Crystal	Space group	Case	Theory	Remark	Result
Sc2SnS	R-3m	-	r2SCAN	-	NN Sc–S separation 2.56 Å; NN Sc–Sn separation 3.03 Å
In4GeS4	Pa-3	at 300 K	r2SCAN	-	size of cubic forces relative to harmonic forces in per cent for classical thermal motion 19; four-phonon percentage of the total scattering rate of heat-carrying phonons 6; coherences' conductivity κ$_{C}$ as a percentage of total lattice thermal conductivity 5
Gd3Pd2	P21/c	-	r2SCAN	-	C44 18.6 GPa; C55 28.6 GPa; C66 24.4 GPa; C15 1.8 GPa; C25 0.0 GPa; C35 0.8 GPa
Ge3Bi2Se3Te3	R3m	-	r2SCAN+rVV10	-	electronic density of states near the Fermi level (within about 0.4 eV) 0.146 states/eV per atom
CsAsP2O8	R-3	-	r2SCAN	-	in-plane (ab) electron effective mass 1.4 m_e; effective electron mass in the c direction 2.2 m_e
Sr2NiRhO6	Fm-3m	-	r2SCAN+U	-	electron density-of-states effective mass 11 m_e; effective density of states for electrons at T = 300 K 9.3e+20 per cm³; gap to the next-higher conduction band in the same spin channel 0.00 eV; hole effective mass m$_{p}$* 1.2 m_e; m$_{h}$* (DOS) 2.6 m_e; valence-band effective DOS at 300 K 1.1e+20 per cm³
orthorhombic Ti$_{6}$NbRh$_{5}$	Immm, no. 71	compare: mixture	PBEsol	-	PBEsol band gap 0.00 eV
orthorhombic Ag$_{2}$SnTe$_{2}$S	Cmc2$_{1}$, no. 36	$\mathrm{Al_{Sn}}$, growth conditions giving the lowest defect formation energy	r2SCAN+rVV10 with HSE06 band edges	further charges may be stable	E$_{f}$(q = -1, E$_{F}$ = E$_{VBM}$) 1.09 eV